cubic MoMnIrSi [F-43m] by DFT (PBEsol) → unit-cell volume (16 atoms) 209.7 Å³
orthorhombic Ag3Ga4 [Amm2] by PET-MAD-S 1.6 (machine-learned potential) → cell volume V (14 atoms) 245.6 Å³, volume per atom 17.54 Å³
orthorhombic K3Na2SnAs3 [Cmce] by r²SCAN+rVV10 → volume of the conventional unit cell 2094 Å³, number of formula units Z 8
triclinic C4H20B20Te4 [P-1] by r²SCAN+rVV10 → volume of the conventional unit cell 536.6 Å³, number of formula units Z 1
Sr2MnMoO6 [I4/mmm] by DFT (r2SCAN) → cell volume V (Z = 2) 245.0 Å³
wurtzite mercury(II) selenide by MS2 → unit cell volume 117.2 Å³, number of formula units Z 2
tetragonal tellurium(IV) bromide [I41/amd] by PET-MAD-S 1.6+D3(BJ) (machine-learned potential) → unit cell volume 2724 Å³, number of formula units Z 16
gamma-trigermanium tetranitride [Fd-3m] by DFT (r2SCAN) → cell volume V 554.5 Å³, number of formula units Z 8
trigonal Ga2AlBP4 [P3m1] by GFN1-xTB (tight binding) → cell volume V (8 atoms) 157.1 Å³
orthorhombic Rb2PdSe2 [Immm] by DFT (PBEsol) → unit cell volume (Z = 2) 286.9 Å³, volume per atom 28.69 Å³
Cu3In2Sb [Amm2] by PET-OMAD-S (machine-learned potential) → unit cell volume 217.0 Å³, number of atoms in the cell 12
rocksalt strontium monoxide [Fm-3m] by DFT (LDA) → volume of the unit cell (8 atoms) 130.8 Å³